Calculated properties

Pd3In in Pm-3m, -0.8% uniaxial strain along [111] / PBEsol+DMFT / coefficient of the T-linear term in the electronic heat capacity: 4.692 mJ/(mol K²)